Computed values

Q: What does r2SCANh give for trifluorosulfonium tetrafluoroborate [I-42m, no. 121]?
A: The net moment is 0.00 μB/formula unit.

Q: What does HSEsol give for AgNaBr4 [P2_1/c, no. 14]?
A: The magnetic moment per formula unit is 0.00 μB.